DFT results

| crystal | space group | system | method | remark | result |
|---|---|---|---|---|---|
| BaBOF<sub>3</sub> | P2<sub>1</sub>/c | free carriers (electrons) | r²SCAN+SOC | - | largest ratio of power factor to scattering time at 600 K 18 ×10¹⁰ W/(m K² s); largest ratio of power factor to scattering time at 900 K 30 ×10¹⁰ W/(m K² s) |
| CaTeO<sub>3</sub> | P2<sub>1</sub> | - | r²SCAN | - | wavenumber of the most intense infrared band 690 1/cm; highest infrared intensity among the vibrational modes 296 km/mol; ΣI_IR 2672 km/mol; ω<sub>LO</sub>,max 805 1/cm |
| AlMn | Pnma | - | r²SCAN | - | real permittivity ε′ at 633 nm -0.36; absorptive part ε<sub>2</sub> of the complex permittivity for 633 nm light 17 |
| PuNpLi<sub>2</sub>F<sub>8</sub> | I-4 | - | r²SCAN | - | magnetic moment per atom 0.1 μB/atom |
| Al<sub>4</sub>PdSi | I4<sub>1</sub>/amd | - | r²SCAN | metallic, and in good metals electrons carry most of the heat | Wiedemann–Franz electronic thermal conductivity at 300 K 31 W/m·K; B/G ratio 2.17; v<sub>l</sub> 6.53 km s⁻¹; transverse sound velocity 3.49 km s⁻¹; average elastic wave velocity v<sub>m</sub> 3.89 km s⁻¹; T<sub>D</sub> 448 K; κ<sub>ph</sub>,min 1.1 W/m·K |
| InZn<sub>5</sub>Sc<sub>6</sub> | Immm | - | r²SCAN | - | main component V<sub>zz</sub> of the EFG tensor at In -1.06 ×10²¹ V/m²; η<sub>Q</sub>(In) 0.33; unsigned quadrupole coupling constant (QCC) of In 19.8 MHz; highest In NQR frequency 3.27 MHz |
| Al<sub>5</sub>AgSc<sub>6</sub> | Cmmm | - | r²SCAN | - | volume per atom 19 Å^3/atom |
| K<sub>3</sub>Bi<sub>2</sub>As<sub>3</sub>O<sub>12</sub> | C2/c | - | r²SCAN shifted to the HSE06 gap+SOC | - | threshold energy for direct absorption of 1 per micrometer 4.34 eV; computed absorption onset relative to the band gap 0.06 eV; threshold energy for direct absorption of 10 per micrometer 4.60 eV; direct contribution to the absorption coefficient at 589 nm 0.00 per μm; photovoltaic efficiency limit of a 0.5 μm film from direct optical transitions 0.0 % |
| Co<sub>3</sub>La<sub>2</sub>SrO<sub>9</sub> | C2/c | - | r²SCAN+U | - | plasma energy ħω_p 0.54 eV; rms Fermi velocity ⟨v_F²⟩^(1/2) 1.91 ×10⁵ m/s; interconnect figure of merit ρλ 351 ×10⁻¹⁶ Ω m²; minimum unscreened plasma frequency 0.45 eV; plasma frequency along the direction where it is highest 0.61 eV; ρλ product along the best axis 274 ×10⁻¹⁶ Ω m² |
| Magnéli phase V<sub>6</sub>O<sub>11</sub> | - | - | r²SCAN+U | - | G-modulus 97.3 GPa; Young modulus 251 GPa; Poisson's coefficient ν 0.29; crystallographic density D<sub>x</sub> 4.65 g/cm³; incompressibility K 197 GPa; universal anisotropy factor A<sub>U</sub> 0.33 |
| Zr3S3SeTe2 | P31m | - | r²SCAN+D3(BJ) | - | volume per atom 26 Å^3/atom |
| alpha-TiO | C2/m | (001) surface plane, TiO termination above Ti and, on the other side, O termination above TiO | r²SCAN | - | mean surface excess energy per unit area 1.69 J/m^2; average of the principal surface stresses (mean of both faces, tension positive) 0.5 N/m |
| CoLaB<sub>3</sub>O<sub>7</sub> | Cmme | - | r²SCAN+U | - | volume per atom 9 Å^3/atom |
| InNi<sub>2</sub>BiO<sub>6</sub> | R3 | - | r²SCAN+U | - | maximum phonon frequency 618 1/cm; zone-center wavenumber ν<sub>LO</sub> of the highest longitudinal mode 610 1/cm; mean vibrational frequency 334 1/cm; Debye temperature from the mean phonon frequency 642 K; width of the largest phonon bandgap 11 1/cm; zero-point energy 62.2 meV atom⁻¹ |
| YbPt5 | Cm | +2% biaxial strain in the (001) plane, other dimensions held | SevenNet-l3i5 (machine-learned potential) | - | energy difference ΔE with respect to the unstrained lattice 5.119 meV atom⁻¹; direction-averaged in-plane stress σ<sub>ip</sub> (positive for tension) 3.883 GPa |
| Sn4AsBr5 | C2/m | - | PET-OMat-S (machine-learned potential) | - | bulk modulus 11 GPa |
| Ga<sub>2</sub>In<sub>2</sub>Ba<sub>3</sub> | C2/m | - | r²SCAN | - | ε<sub>2</sub>^inter(0.5 eV) 28; ε<sub>2</sub>^inter(0.75 eV) 26; ε<sub>2</sub>^inter(1 eV) 20; ε<sub>2</sub>^inter(1.25 eV) 19; ε<sub>2</sub>^inter(1.5 eV) 18; ε<sub>2</sub>^inter(2 eV) 13 |
| Sn<sub>2</sub>In<sub>2</sub>Ba | I4/mmm | 119Sn Mössbauer spectroscopy | r²SCAN | - | Sn IS vs. CaSnO<sub>3</sub> or SnO<sub>2</sub> 2.44 mm/s; nuclear quadrupole splitting of Sn 1.27 mm/s; main component V<sub>zz</sub> of the EFG tensor at Sn -15.3 ×10²¹ V/m²; η<sub>Q</sub>(Sn) 0.00 |
| Fm-3m Au(110) on F-43m SiGe(110) | - | - | r²SCAN+rVV10 | this method failed a lab check: work of separation | work of separation (WoS) 2.22 J/m^2 |
| Mg<sub>3</sub>AmP<sub>3</sub> | P6<sub>3</sub>/mmc | - | r²SCAN | - | D(E<sub>F</sub>) 0.43 per eV per atom |
| Ag<sub>3</sub>MgSr<sub>2</sub>Ge<sub>4</sub> | P-4m2 | - | r²SCAN | - | lightness in the CIE L*a*b* color space 69; color coordinate a* 12; CIELAB yellow-blue coordinate b* 3; C* value in CIELAB color space 12 |
| ScCeNaCl<sub>6</sub> | C2/c | - | r²SCAN+U shifted to the HSE06 gap | - | computed absorption onset relative to the band gap 0.11 eV; threshold energy for direct absorption of 10 per micrometer 1.51 eV; direct contribution to the absorption coefficient at 589 nm 0.49 per μm; photovoltaic efficiency limit of a 0.5 μm film from direct optical transitions 21.1 % |
| Rh<sub>3</sub>CoSc<sub>4</sub> | P4/mmm | - | r²SCAN+SOC | - | μ<sub>orb</sub> of Co (spins ∥ c) 0.039 μ_B; orbital moment μ<sub>L</sub> of Co for spins parallel to the a axis 0.039 μ_B |
| Mg4IrZn | I4/mcm | - | r²SCAN | - | elastic tensor component C<sub>11</sub> 84.6 GPa; elastic tensor component C<sub>12</sub> 71.4 GPa; elastic tensor component C<sub>13</sub> 35.1 GPa; elastic tensor component C<sub>33</sub> 133 GPa; elastic tensor component C<sub>44</sub> 24.5 GPa; elastic tensor component C<sub>66</sub> 42.7 GPa |
| Hg<sub>3</sub>CdSeTe<sub>3</sub> | R3m | - | r²SCAN | - | volume per atom 34 Å^3/atom |
| LiPrW2O8 | P-1 | - | r²SCAN | - | elastic tensor component C<sub>45</sub> 11.0 GPa; elastic tensor component C<sub>46</sub> -2.1 GPa; elastic tensor component C<sub>56</sub> 3.7 GPa |
| ScNb5Sn2 | P-4m2 | - | GGA-PBEsol | - | G-modulus 41 GPa; Young modulus 114 GPa |
| InLi<sub>3</sub>Te<sub>3</sub> | Cmc2<sub>1</sub> | - | r²SCAN+rVV10 | - | heat of formation -0.9 eV per atom |
| Au<sub>2</sub>Sb | P6<sub>3</sub>/mmc | substitutional gallium on the antimony site, 1 of 8 replaced | PBEsol+D3(BJ) | doubtful: it includes the strain energy of another functional's geometry | substitution energy E<sub>sub</sub> -0.3 eV |
| VMg<sub>5</sub>O<sub>6</sub> | C2/m | - | r²SCAN+U | - | computed band-gap energy 2.6 eV |
| SiAsS<sub>3</sub> | C2/m | - | r²SCAN+rVV10 | - | unit-cell parameter a 13.50 Å; length of lattice vector b 3.458 Å; lattice parameter c 9.584 Å; crystallographic density D<sub>x</sub> 2.980 g/cm³; ⟨d<sub>NN</sub>⟩ 2.212 Å; β angle of the conventional unit cell 97.07 deg |
| Ti4BiN | Cmcm | - | r²SCAN | - | mean Bader charge on titanium atoms 0.86 e; mean Bader charge on bismuth atoms -1.46 e; mean Bader charge on nitrogen atoms -1.99 e |